Compound & Space group & Functional & Remark & r21 Pockels coefficient [pm/V] & r43 Pockels coefficient [pm/V] & r62 Pockels coefficient [pm/V] & r42 Pockels coefficient [pm/V] & r12 Pockels coefficient [pm/V] & r61 Pockels coefficient [pm/V] \\
\hline
ZnIn$_{2}$Te$_{3}$S & P1 & r²SCAN and r²SCAN+rVV10 & signs depend on the cell's orientation & -0.39 & -0.33 & -0.33 & -0.30 & 0.04 & 0.00 \\